{"compound": "Ca3PdAu", "space_group": "P21/c, monoclinic", "method": "r2SCAN meta-GGA", "n(Pd 4d) per atom summed over filled states": 9.7, "DOS-weighted average of E − E_F over occupied Pd 4d states [eV]": -2.97, "n(Au 5d) per atom summed over filled states": 9.9, "DOS-weighted average of E − E_F over occupied Au 5d states [eV]": -4.83}
{"compound": "ScCu2Zn4", "space_group": "I4/mmm, tetragonal", "method": "r2SCAN meta-GGA", "formation energy from the elements [eV/atom]": -0.24}